Computed values

With r2SCAN, we obtain for a neutral missing S atom (v$_{S}$) in CuGaTeS (Cc, #9) a change of the net moment by a vacancy of 0.00 μB. With HSE06, we obtain for Ti$_6$RuRh (I4/mmm, #139) a volume of 15.7 Å³ per atom. With DD-RSH-CAM, we obtain for In on Cd's site in Cu2CdGeSe2S2 (Fmm2) a transition level above valence band (+1/0) of 1.58 eV and a transition level below conduction band (+1/0) of 0.01 eV. Calculations on pyrite CuS$_2$ (210) (a half-occupied layer of S termination above a half-occupied layer of Cu, a half-occupied layer of S and S) with r2SCAN yield an outer atoms move out from slab middle (S) of 0.10 Å.